Calculations on orthorhombic ScMn2Si2 [Pbcm] with DFT (r2SCAN) yield a principal component of the electric field gradient at the scandium site of 1.69 ×10²¹ V/m², a scandium electric field gradient (EFG) asymmetry parameter of 0.62, an abs(C_Q) for Sc of 8.99 MHz and a highest pure quadrupole resonance frequency of scandium of 1.85 MHz.
With DFT (r2SCAN), we obtain for Y8Ge3AsS4 [R-3m] a principal component of the electric field gradient at the germanium site of 0.77 ×10²¹ V/m², a germanium electric field gradient (EFG) asymmetry parameter of 0.23, an abs(C_Q) for Ge of 3.65 MHz, a highest pure quadrupole resonance frequency of germanium of 0.605 MHz, a principal component of the electric field gradient at the arsenic site of 2.27 ×10²¹ V/m² and an arsenic electric field gradient (EFG) asymmetry parameter of 0.00.
With DFT (r2SCAN), we obtain for CeTh2N4 [Pbam] a principal component of the electric field gradient at the cerium site of 21.2 ×10²¹ V/m², a cerium electric field gradient (EFG) asymmetry parameter of 0.21, a principal component of the electric field gradient at the thorium site of -31.7 ×10²¹ V/m², a thorium electric field gradient (EFG) asymmetry parameter of 0.57, an abs(C_Q) for Th of 2381 MHz and a highest pure quadrupole resonance frequency of thorium of 676 MHz.
Calculations on ZrRh5As [P4/mmm] with DFT (r2SCAN) yield a principal component of the electric field gradient at the zirconium site of -2.32 ×10²¹ V/m², a zirconium electric field gradient (EFG) asymmetry parameter of 0.00, an abs(C_Q) for Zr of 9.87 MHz, a highest pure quadrupole resonance frequency of zirconium of 2.96 MHz, a principal component of the electric field gradient at the arsenic site of 4.83 ×10²¹ V/m² and an arsenic electric field gradient (EFG) asymmetry parameter of 0.00.
Calculations on hexagonal MgCuP [P-62m] with DFT (r2SCAN) yield a principal component of the electric field gradient at the magnesium site of -0.11 ×10²¹ V/m², an abs(C_Q) for Mg of 0.524 MHz, a highest pure quadrupole resonance frequency of magnesium of 0.157 MHz, a principal component of the electric field gradient at the copper site of 1.93 ×10²¹ V/m² and a copper electric field gradient (EFG) asymmetry parameter of 0.11.
Calculations on monoclinic TlBr5 [Cm] with r2SCAN+rVV10 yield a principal component of the electric field gradient at the thallium site of -2.38 ×10²¹ V/m² and a thallium electric field gradient (EFG) asymmetry parameter of 0.20.
With DFT (r2SCAN), we obtain for orthorhombic Ni2PdB [Cmcm] a principal component of the electric field gradient at the nickel site of -2.91 ×10²¹ V/m², a nickel electric field gradient (EFG) asymmetry parameter of 0.02, an abs(C_Q) for Ni of 11.4 MHz, a highest pure quadrupole resonance frequency of nickel of 5.71 MHz, a principal component of the electric field gradient at the palladium site of -1.12 ×10²¹ V/m² and a palladium electric field gradient (EFG) asymmetry parameter of 0.46.
Calculations on rhombohedral Ti2ZnN [R-3m] with DFT (r2SCAN) yield a principal component of the electric field gradient at the titanium site of 2.17 ×10²¹ V/m², a titanium electric field gradient (EFG) asymmetry parameter of 0.00, an abs(C_Q) for Ti of 13.0 MHz, a highest pure quadrupole resonance frequency of titanium of 2.78 MHz, a principal component of the electric field gradient at the zinc site of -9.37 ×10²¹ V/m² and a zinc electric field gradient (EFG) asymmetry parameter of 0.00.
With r2SCAN+rVV10, we obtain for La6Au2PN [P21/c] a principal component of the electric field gradient at the phosphorus site of -0.46 ×10²¹ V/m², a phosphorus electric field gradient (EFG) asymmetry parameter of 0.87, a principal component of the electric field gradient at the nitrogen site of 1.13 ×10²¹ V/m², a nitrogen electric field gradient (EFG) asymmetry parameter of 0.49, an abs(C_Q) for N of 0.560 MHz and a highest pure quadrupole resonance frequency of nitrogen of 0.488 MHz.
Calculations on orthorhombic Rb2MoSe4 [Pnma] with r2SCAN+rVV10 yield a principal component of the electric field gradient at the molybdenum site of 1.42 ×10²¹ V/m², a molybdenum electric field gradient (EFG) asymmetry parameter of 0.48, an abs(C_Q) for Mo of 0.756 MHz and a highest pure quadrupole resonance frequency of molybdenum of 0.218 MHz.
Calculations on orthorhombic Ni5GaP2 [Immm] with DFT (r2SCAN) yield a principal component of the electric field gradient at the gallium site of 6.22 ×10²¹ V/m², a gallium electric field gradient (EFG) asymmetry parameter of 0.07, an abs(C_Q) for Ga of 25.7 MHz, a highest pure quadrupole resonance frequency of gallium of 12.9 MHz, a principal component of the electric field gradient at the phosphorus site of -4.80 ×10²¹ V/m² and a phosphorus electric field gradient (EFG) asymmetry parameter of 0.09.
With r2SCAN+rVV10, we obtain for monoclinic CsScBr4 [C2/c] a principal component of the electric field gradient at the cesium site of -7.63 ×10²¹ V/m², a cesium electric field gradient (EFG) asymmetry parameter of 0.09, an abs(C_Q) for Cs of 0.633 MHz, a highest pure quadrupole resonance frequency of cesium of 0.136 MHz, a principal component of the electric field gradient at the scandium site of 1.18 ×10²¹ V/m² and a scandium electric field gradient (EFG) asymmetry parameter of 0.26.
Calculations on Ce3NiSiS7 [P63] with DFT (r2SCAN) yield a principal component of the electric field gradient at the nickel site of 7.77 ×10²¹ V/m², a nickel electric field gradient (EFG) asymmetry parameter of 0.09, an abs(C_Q) for Ni of 30.4 MHz, a highest pure quadrupole resonance frequency of nickel of 15.2 MHz, a principal component of the electric field gradient at the silicon site of -0.97 ×10²¹ V/m² and a silicon electric field gradient (EFG) asymmetry parameter of 0.08.
With DFT (r2SCAN), we obtain for cubic La21Mn8Si7C12 [Fm-3m] a principal component of the electric field gradient at the manganese site of 2.51 ×10²¹ V/m², a manganese electric field gradient (EFG) asymmetry parameter of 0.00, an abs(C_Q) for Mn of 20.0 MHz, a highest pure quadrupole resonance frequency of manganese of 6.01 MHz, a principal component of the electric field gradient at the carbon site of 1.22 ×10²¹ V/m² and a carbon electric field gradient (EFG) asymmetry parameter of 0.50.
With DFT (r2SCAN), we obtain for Sc5GaAl4 [P4/mmm] a principal component of the electric field gradient at the gallium site of -0.35 ×10²¹ V/m², a gallium electric field gradient (EFG) asymmetry parameter of 0.00, an abs(C_Q) for Ga of 1.45 MHz and a highest pure quadrupole resonance frequency of gallium of 0.725 MHz.
With r2SCAN+U, we obtain for triclinic MgNb4VO12 [P1] a principal component of the electric field gradient at the magnesium site of -1.20 ×10²¹ V/m², a magnesium electric field gradient (EFG) asymmetry parameter of 0.61, an abs(C_Q) for Mg of 5.75 MHz, a highest pure quadrupole resonance frequency of magnesium of 1.62 MHz, a principal component of the electric field gradient at the vanadium site of -2.70 ×10²¹ V/m² and a vanadium electric field gradient (EFG) asymmetry parameter of 0.53.
Calculations on tetragonal YAuOTe [P4/nmm] with DFT (r2SCAN) yield a principal component of the electric field gradient at the yttrium site of 8.91 ×10²¹ V/m², an yttrium electric field gradient (EFG) asymmetry parameter of 0.00, a principal component of the electric field gradient at the oxygen site of 0.42 ×10²¹ V/m², an oxygen electric field gradient (EFG) asymmetry parameter of 0.00, an abs(C_Q) for O of 0.258 MHz and a highest pure quadrupole resonance frequency of oxygen of 0.077 MHz.
Calculations on Ca2AlMoO6 [P21/c] with r2SCAN+U yield a principal component of the electric field gradient at the calcium site of -2.22 ×10²¹ V/m², a calcium electric field gradient (EFG) asymmetry parameter of 0.24, an abs(C_Q) for Ca of 2.19 MHz, a highest pure quadrupole resonance frequency of calcium of 0.467 MHz, a principal component of the electric field gradient at the aluminum site of 1.53 ×10²¹ V/m² and an aluminum electric field gradient (EFG) asymmetry parameter of 0.26.
Calculations on CsRbAgAs [P21/m] with r2SCAN+rVV10 yield a principal component of the electric field gradient at the cesium site of -7.39 ×10²¹ V/m², a cesium electric field gradient (EFG) asymmetry parameter of 0.27, an abs(C_Q) for Cs of 0.613 MHz, a highest pure quadrupole resonance frequency of cesium of 0.130 MHz, a principal component of the electric field gradient at the rubidium site of -2.29 ×10²¹ V/m² and a rubidium electric field gradient (EFG) asymmetry parameter of 0.52.
Calculations on monoclinic LaCu2Sn2 [P2_1/m] with DFT (r2SCAN) yield a principal component of the electric field gradient at the lanthanum site of 4.17 ×10²¹ V/m², a lanthanum electric field gradient (EFG) asymmetry parameter of 0.02, an abs(C_Q) for La of 20.8 MHz and a highest pure quadrupole resonance frequency of lanthanum of 4.46 MHz.
With r2SCAN+rVV10, we obtain for orthorhombic CaBi2O(BO3)2 [Pnma] a principal component of the electric field gradient at the calcium site of -3.15 ×10²¹ V/m², a calcium electric field gradient (EFG) asymmetry parameter of 0.74, an abs(C_Q) for Ca of 3.11 MHz, a highest pure quadrupole resonance frequency of calcium of 0.628 MHz, a principal component of the electric field gradient at the bismuth site of -49.5 ×10²¹ V/m² and a bismuth electric field gradient (EFG) asymmetry parameter of 0.43.
With DFT (r2SCAN), we obtain for monoclinic WRh4Ir2 [C2/m] a principal component of the electric field gradient at the tungsten site of 4.56 ×10²¹ V/m² and a tungsten electric field gradient (EFG) asymmetry parameter of 0.47.
With r2SCAN+rVV10, we obtain for triclinic C14H7ClN4O5 [P-1] a principal component of the electric field gradient at the chlorine site of 37.1 ×10²¹ V/m², a chlorine electric field gradient (EFG) asymmetry parameter of 0.20, an abs(C_Q) for Cl of 73.2 MHz and a highest pure quadrupole resonance frequency of chlorine of 36.8 MHz.
Calculations on rhombohedral TlAl(BO3)2 [R-3] with DFT (r2SCAN) yield a principal component of the electric field gradient at the boron site of 2.80 ×10²¹ V/m², a boron electric field gradient (EFG) asymmetry parameter of 0.00, an abs(C_Q) for B of 2.75 MHz, a highest pure quadrupole resonance frequency of boron of 1.38 MHz, a principal component of the electric field gradient at the oxygen site of -8.22 ×10²¹ V/m² and an oxygen electric field gradient (EFG) asymmetry parameter of 0.27.